{"formula": "sodium cobalt diphosphate", "sg": "P-1", "xc": "DFT (r2SCAN)", "unit cell volume (Z = 2) [Å³]": 275.5, "volume per atom [Å³]": 11.48}
{"formula": "Fe3Co", "sg": "P4/nmm", "xc": "DFT (r2SCAN)", "cell volume [Å³]": 92.08, "number of atoms in the cell": 8}
{"formula": "Al5Sb3Te3", "sg": "Cm", "xc": "r²SCAN+rVV10", "volume of the conventional unit cell (22 atoms) [Å³]": 669.9}
{"formula": "MgCd2PClI2", "sg": "Pm", "xc": "DFT (r2SCAN)", "unit-cell volume [Å³]": 235.2, "number of formula units Z": 1}
{"formula": "Ti2Ga", "sg": "P6_3/mmc", "xc": "DFT-PBE", "cell volume (Z = 2) [Å³]": 98.03}
{"formula": "wurtzite indium(III) nitride", "xc": "GFN1-xTB (tight binding)", "unit-cell volume [Å³]": 69.65, "number of atoms in the cell": 4}
{"formula": "Ir2AsPS2", "sg": "P2_1", "xc": "DFT (r2SCAN)", "unit cell volume (12 atoms) [Å³]": 189.2}
{"formula": "HgSbOSe", "sg": "C2", "xc": "TM", "unit-cell volume [Å³]": 328.6, "number of atoms in the cell": 16, "volume per atom [Å³]": 20.54}
{"formula": "rock-salt ThC", "sg": "Fm-3m", "xc": "DFT (r2SCAN)", "conventional cell volume (8 atoms) [Å³]": 154.3}
{"formula": "NaCd2Cl5", "sg": "Cmcm", "xc": "r²SCAN+rVV10", "cell volume V [Å³]": 857.0, "number of formula units Z": 4}
{"formula": "BePO3F", "sg": "P21", "xc": "r²SCAN+rVV10", "unit-cell volume (12 atoms) [Å³]": 135.2}
{"formula": "In2AuSb3", "sg": "P-3m1", "xc": "DFT-PBEsol", "cell volume V (6 atoms) [Å³]": 155.8, "volume per atom [Å³]": 25.97}